1. MnCaSe2 (space group R-3m): AM05 (remark: not the ground state) magnetic moment 5.00 μB per formula unit
2. BaIn8 (space group P4/mmm): DFT (r2SCAN) magnetic moment 0.00 μB per formula unit
3. B3 C2 Pu2 (space group Cmmm, orthorhombic): DFT (r2SCAN) magnetic moment 0.00 μB per formula unit
4. Nb1 Re2 Ta1 (space group Fm-3m, cubic): DFT (r2SCAN) magnetic moment 0.00 μB per formula unit
5. Al1 Ca1 Ni2 O6 (space group C2, monoclinic): r2SCAN+rVV10 (remark: the magnetic order is undecided) magnetic moment 0.00 μB per formula unit
6. Au3 Br1 Se1 (space group R3m, rhombohedral): r2SCAN+rVV10 magnetic moment 0.00 μB per formula unit
7. Hf1 Li4 O6 V1 (space group C2, monoclinic): r2SCAN+U magnetic moment 0.00 μB per formula unit
8. Mn1 S5 Sr2 Zr1 (space group Cmc21, orthorhombic): DFT (r2SCAN) magnetic moment 0.00 μB per formula unit
9. La1 Li1 S2 (space group Pnma, orthorhombic): DFT (r2SCAN) magnetic moment 0.00 μB per formula unit
10. CaCoGe (space group P4/nmm): DFT (r2SCAN) magnetic moment 0.00 μB per formula unit
11. Ge1 La3 Ni5 (space group Imma, orthorhombic): DFT (PBE) magnetic moment 0.00 μB per formula unit
12. Sn2 V1 (space group P6422, hexagonal): DFT (PBEsol) magnetic moment 0.43 μB per formula unit
13. paraelectric BaAl2O4: DFT (PBE) magnetic moment 0.00 μB per formula unit
14. Fe2C (space group Pnnm): optB88-vdW magnetic moment 3.2 μB per formula unit
15. Al2 Fe1 La1 O6 (space group P4/mmm, tetragonal): hybrid DFT (HSE06) (remark: not the ground state) magnetic moment 5.0 μB per formula unit
16. Br6 Cs2 K1 Mo1 (space group Fm-3m, cubic): r2SCAN+rVV10 (remark: other calculations of this phase find no net moment) magnetic moment 3.0 μB per formula unit